Q: What does r2SCAN give for a (01-12)-oriented Co2Sn3Te3 surface (space group No. 148) (outermost layer Te, subsurface Sn3Te2 and, on the other side, outermost layer 2 Sn, subsurface 2 Te)?
A: The mean surface energy is 0.88 J/m² and the mean tensile surface stress averaged over directions is -0.1 N/m.

Q: What does r2SCAN give for Ba2Pt2PbGe (space group No. 4)?
A: The shear modulus is 18 GPa and the Young's modulus is 48 GPa.

Task: estimate the HSE06 result for huntite-type YFe3(BO3)4 (space group No. 155).
Answer: sizes of the largest moments within atomic spheres (Fe) 4.08 μB

Task: estimate the r²SCAN shifted to the HSE06 gap result for CsCu3Zn2V2O10Cl (space group C2).
Answer: refractive index at long wavelengths 1.95, electronic permittivity 3.79, refractive index at 589 nm 2.02, birefringence at long wavelengths 0.009, birefringence at 589 nm 0.035 and Abbe number 16

Q: What does r2SCAN give for CaMnAl11 (space group C2/m)?
A: The states at the Fermi level is 0.40 per eV per atom.

Task: estimate the r²SCAN+SOC result for hole-type charge carriers in LiB2N2H11 (space group No. 14).
Answer: highest power factor over relaxation time (300 K) 17 ×10¹⁰ W/(m K² s), highest power factor over relaxation time (600 K) 30 ×10¹⁰ W/(m K² s) and highest power factor over relaxation time (900 K) 34 ×10¹⁰ W/(m K² s)

Task: estimate the r2SCAN result for a (100)-oriented Mg3Pd7As4 surface (space group No. 12).
Answer: work function 4.8 eV

Task: estimate the r²SCAN+U result for Sr2MnAsO6 (space group No. 87).
Answer: quadrupole coupling size (Mn) 15.7 MHz, highest NQR line (Mn) 4.71 MHz, field gradient Vzz (As) -9.80 ×10²¹ V/m², field gradient's asymmetry (As) 0.00, quadrupole coupling size (As) 73.7 MHz and highest NQR line (As) 36.8 MHz